Simulation summary

Compound	Space group	Method	Sc 3d partial density of states at the Fermi level per eV per Sc atom	Cu 3d partial density of states at the Fermi level per eV per Cu atom	Au 5d partial density of states at the Fermi level per eV per Au atom
ScCuAu2	Pmmn, no. 59	DFT (r2SCAN)	0.75	0.073	0.074